First-principles data

DFT (r2SCAN) gives Ni$_3$GeAs [Pmmn] a modulus of the arsenic nuclear quadrupole coupling e²Qq/h of 63.5 MHz and a highest ν$_{NQR}$(As) of 32.5 MHz.
PBE0 predicts that bismuth orthophosphate [Cmcm] (under an applied pressure of 2 GPa) has a computed minimum vertical band gap of 6.304 eV.